Calculated properties

1. NiRh18Zn10B8 in P4/mbm: r2SCAN meta-GGA cell volume V (74 atoms) 891.7 Å³
2. Sc6Os6Ge4BAs in P-62m: r2SCAN meta-GGA cell volume 279.4 Å³, number of formula units Z 1
3. tetragonal uranium gold silicide (UAu2Si2) in I4/mmm: DFT (PBE) unit cell volume (10 atoms) 186.2 Å³
4. monoclinic Mg-Ni-In compound MgNi6In5 in C2/m: DFT (PBEsol) conventional cell volume 352.8 Å³, number of formula units Z 2